DFT results

DFT (r2SCAN) predicts that CmFePO (P4/nmm) has a formation energy per atom including spin-orbit coupling of -1.945 eV/atom and a density of states at the Fermi level with spin-orbit coupling of 0.03 per eV per atom.